First-principles data

Crystal	Symmetry	Functional	Result
Lu6Bi2O	Fm-3m	MACE-MPA-0 (machine-learned potential)	volume of the unit cell 844.6 Å³; number of atoms in the cell 36
orthorhombic HfSnGe2O8	Cmmm, orthorhombic	SevenNet-0 (machine-learned potential)	volume of the unit cell (24 atoms) 268.0 Å³; volume per atom 11.17 Å³
RhBO3	Cmcm	r²SCAN	volume of the unit cell (Z = 4) 189.2 Å³
Bi3InSe6	R3m	PET-OMAD-S+D3(BJ) (machine-learned potential)	volume of the unit cell (hexagonal axes, 30 atoms) 771.0 Å³; volume per atom 25.70 Å³
ZrTaTi6	Amm2	r²SCAN	volume of the unit cell 289.2 Å³; number of atoms in the cell 16
monoclinic Cs3KAg2Sb2	Pm, monoclinic	PBEsol	volume of the unit cell (8 atoms) 308.2 Å³
tetragonal Ag2CuTaTe4	P-42m, tetragonal	PET-OMAD-S (machine-learned potential)	volume of the unit cell 234.1 Å³; number of atoms in the cell 8
monoclinic In2Al5AsSb3P3	Cm, monoclinic	PET-MAD-S 1.6 (machine-learned potential)	volume of the unit cell 719.9 Å³; number of atoms in the cell 28
ErHo2Mn4Sn4	Immm	PBE	volume of the unit cell 475.9 Å³; number of formula units Z 2
cubic ordered Sr0.25Ca0.75O	Pm-3m, cubic	r²SCAN	volume of the unit cell (8 atoms) 117.7 Å³
hexagonal ZrTe2	P6_3mc, hexagonal	LDA	volume of the unit cell (6 atoms) 170.0 Å³
BiSbSe3	P21/m	r2SCAN+D3(BJ)-ATM	volume of the unit cell 297.8 Å³; number of formula units Z 2
Ba2CuO(PO4)	Pbcm	r²SCAN	volume of the unit cell 607.3 Å³; number of formula units Z 4
Zn2PN3	Cmc21	rVV10	volume of the unit cell 261.6 Å³; number of formula units Z 4; volume per atom 10.90 Å³
triclinic FrCsBr2Cl2	P-1, triclinic	r²SCAN	volume of the unit cell 516.5 Å³; number of formula units Z 2; volume per atom 43.04 Å³
trigonal Mo4TiSSe9	P3m1, trigonal	rVV10	volume of the unit cell (15 atoms) 316.7 Å³